According to r²SCAN+rVV10 with HSE06 band edges, S_As in ScAsS3 (space group Pnma) (Δμ at the growth limit of lowest defect ΔHf) has a defect formation energy ΔHD,q (q = +1, EF = EV) of 0.53 eV, a defect formation energy ΔHD,q (q = 0, EF = EV) of 1.10 eV and a defect formation energy ΔHD,q (q = -1, EF = EV) of 1.81 eV.

According to r2SCAN meta-GGA, barium aluminum oxide (Ba8Al16O31) (space group C2) has a bulk modulus B0 of 89 GPa.

At the r2SCAN meta-GGA level, YAlCO (space group P63mc) shows a u_rms of Y along c at 298 K of 0.079 Å, an rms displacement of Y perpendicular to c at 298 K of 0.056 Å, a u_rms of Al along c at 298 K of 0.055 Å, an rms displacement of Al perpendicular to c at 298 K of 0.068 Å, a u_rms of C along c at 298 K of 0.073 Å and an rms displacement of C perpendicular to c at 298 K of 0.063 Å.

According to r2SCAN meta-GGA, barium calcium fluoride (BaCa3F8) (space group Pm-3m) has a frequency of the most intense IR-active phonon of 213 cm^-1, an infrared intensity IIR of the strongest IR-active phonon of 2620 km/mol, a total intensity of the IR-active modes of 3177 km/mol and a highest polar LO phonon frequency of 434 cm^-1.